Computed values

HSE06 + SOC predicts that the AlxGa1−xN (x = 0.0625)/AlxGa1−xN (x = 0.3125) interface, strained to ZnO (0001) has a conduction band offset E_c(Al0.3125Ga0.6875N) − E_c(Al0.0625Ga0.9375N) of 0.272 eV, a theoretical bandgap of Al0.0625Ga0.9375N of 3.141 eV and a theoretical bandgap of Al0.3125Ga0.6875N of 3.553 eV.
a dielectric-dependent hybrid + SOC gives the calcium stannate/lead hafnate interface, strained to NdScO3 (001) (remark: this method failed a lab check: barrier for electrons) a conduction band offset E_c(PbHfO3) − E_c(CaSnO3) of -0.123 eV.
HSE06 + SOC gives In0.25Ga0.75Sb/AlSb on In0.25Ga0.75Sb(001) a conduction band offset E_c(AlSb) − E_c(In0.25Ga0.75Sb) of 0.677 eV, a valence band offset E_v(In0.25Ga0.75Sb) − E_v(AlSb) of 0.458 eV, a theoretical bandgap of In0.25Ga0.75Sb of 0.320 eV and a theoretical bandgap of AlSb of 1.455 eV.
HSE06 + SOC predicts that the InxGa1−xN (x = 0.1875)/AlxGa1−xN (x = 0.25) interface, strained to GaN (0001) has a conduction band offset E_c(Al0.25Ga0.75N) − E_c(In0.1875Ga0.8125N) of 0.814 eV, a theoretical bandgap of In0.1875Ga0.8125N of 2.385 eV and a theoretical bandgap of Al0.25Ga0.75N of 3.683 eV.
HSE06 + SOC gives ZnS/ZnS0.6875Se0.3125 on ZnS0.6875Se0.3125(001) a conduction band offset E_c(ZnS0.6875Se0.3125) − E_c(ZnS) of -0.056 eV, a valence band offset E_v(ZnS) − E_v(ZnS0.6875Se0.3125) of -0.273 eV, a theoretical bandgap of ZnS of 3.256 eV and a theoretical bandgap of ZnS0.6875Se0.3125 of 2.927 eV.
a dielectric-dependent hybrid + SOC predicts that the K0.5Na0.5Ta0.25Nb0.75O3/lanthanum gallate interface, strained to K0.5Na0.5Ta0.25Nb0.75O3 (001) (remark: this method failed a lab check: barrier for electrons) has a conduction band offset E_c(LaGaO3) − E_c(K0.5Na0.5Ta0.25Nb0.75O3) of 2.399 eV.
HSE06 + SOC gives the InxGa1−xN (x = 0.25)/AlxGa1−xN (x = 0.75) interface, strained to GaN (0001) a conduction band offset E_c(Al0.75Ga0.25N) − E_c(In0.25Ga0.75N) of 1.559 eV, a theoretical bandgap of In0.25Ga0.75N of 2.295 eV and a theoretical bandgap of Al0.75Ga0.25N of 4.544 eV.
HSE06 + SOC predicts that the In0.25Ga0.75As0.25Sb0.75/InxAl1−xAs (x = 0.25) interface, strained to InP (001) has a conduction band offset E_c(In0.25Al0.75As) − E_c(In0.25Ga0.75As0.25Sb0.75) of 0.289 eV, a valence band offset E_v(In0.25Ga0.75As0.25Sb0.75) − E_v(In0.25Al0.75As) of 1.06 eV, a theoretical bandgap of In0.25Ga0.75As0.25Sb0.75 of 0.403 eV and a theoretical bandgap of In0.25Al0.75As of 1.75 eV.